DFT results

Task: estimate the r2SCAN+rVV10 result for CrAsSe₃ in C2/m, monoclinic.
Answer: magnetization M 0.60 μB/atom

Q: What does r2SCAN+U give for FeKCs₂OF₅ in I4mm, tetragonal?
A: The magnetization M is 0.00 μB/atom.

Q: What does r²SCAN give for Ta3Mn8Al in P3m1?
A: The magnetization M is 0.00 μB/atom.

Task: estimate the r²SCAN result for EuNaSiO₄ in Pnma, orthorhombic.
Answer: magnetization M 0.86 μB/atom